{"compound": "AgBr2H", "space_group": "I4/mcm", "method": "MACE-MPA-0 (machine-learned potential)", "unit cell volume (Z = 4) [Å³]": 341.7}
{"compound": "V2O3", "space_group": "R-3m", "method": "PET-OMAD-S (machine-learned potential)", "unit cell volume (hexagonal axes) [Å³]": 270.6, "number of atoms in the cell": 15}
{"compound": "Ag2Se2Tl", "space_group": "I4/mmm", "method": "GGA-PBEsol", "volume of the conventional unit cell [Å³]": 229.9, "number of formula units Z": 2, "volume per atom [Å³]": 22.99}
{"compound": "ILi", "space_group": "P63/mmc", "method": "r2SCAN+rVV10", "conventional cell volume (Z = 2) [Å³]": 105.6}
{"compound": "Cs3FeO4", "space_group": "I222", "method": "r2SCAN+U", "unit cell volume (Z = 8) [Å³]": 2497}
{"compound": "SrZn2AlSi", "space_group": "Imm2", "method": "r²SCAN", "cell volume V [Å³]": 195.5, "number of atoms in the cell": 10}
{"compound": "Bi2Cu3", "space_group": "P-3m1", "method": "GGA-PBE", "cell volume V [Å³]": 110.2, "number of atoms in the cell": 5, "volume per atom [Å³]": 22.04}
{"compound": "GePd2Si", "space_group": "Pmc21", "method": "MACE-MPA-0 (machine-learned potential)", "volume of the unit cell [Å³]": 124.2, "number of formula units Z": 2}
{"compound": "Bi4GeSe8Sn", "space_group": "Cm", "method": "PET-MAD-S 1.6+D3(BJ) (machine-learned potential)", "unit cell volume [Å³]": 779.5, "number of formula units Z": 2}
{"compound": "AuIrPdZn3Zr3", "space_group": "P-6", "method": "r²SCAN", "unit cell volume (Z = 1) [Å³]": 157.4}
{"compound": "NaSbSe2", "space_group": "R-3m", "method": "r²SCAN", "unit cell volume (hexagonal axes, Z = 3) [Å³]": 310.1}
{"compound": "La3FeAl2O9", "space_group": "P4/mmm", "method": "GGA-PBEsol", "cell volume V (Z = 1) [Å³]": 162.3}
{"compound": "ordered Zr0.5Ti0.5Si", "space_group": "Pmmm", "method": "r²SCAN", "unit cell volume (4 atoms) [Å³]": 64.86, "volume per atom [Å³]": 16.22}
{"compound": "Li2Sn3PbCl10", "space_group": "P1", "method": "MACE-MPA-0 (machine-learned potential)", "cell volume (16 atoms) [Å³]": 484.8}
{"compound": "Ge4Ni3PdSr2", "space_group": "P-4m2", "method": "r²SCAN", "unit cell volume [Å³]": 178.3, "number of formula units Z": 1, "volume per atom [Å³]": 17.83}
{"compound": "Al2NPTi6", "space_group": "C2/m", "method": "SevenNet-0 (machine-learned potential)", "volume of the conventional unit cell [Å³]": 312.4, "number of atoms in the cell": 20}